Calculated properties

We ran AFQMC on BaSrAsI (space group R3m) and found that its E_coh is 3.658 eV atom⁻¹.

When F on Te's site in CdZn2Te3 (space group Cc) (site 4a at 0.13 0.26 0.87, in the growth that favours it most) is calculated with r2SCAN+rVV10 with HSE06 band edges, the defect formation energy E^f for a mid-gap Fermi level is 1.80 eV.